Simulation summary

Crystal & Symmetry & System & Method & Remark & r2SCAN E$_{act}$ for H$_2$O_ads dissociation [eV] & E$_a$(H$_2$O(g) dissociative adsorption, r2SCAN) [eV] & Dissociative chemisorption energy of H$_2$O with fragments on neighbouring sites at the r²SCAN level [eV] & Energy of the H$_2$O dissociation transition state with the r2SCAN functional [eV] \\
\hline
ikunolite (Bi$_4$S$_3$) & R$\bar{3}$m, rhombohedral & (0001) face & r²SCAN & on the S side of (0001), O next to Bi, H to S & 1.06 & 0.89 & 0.80 & 0.89 \\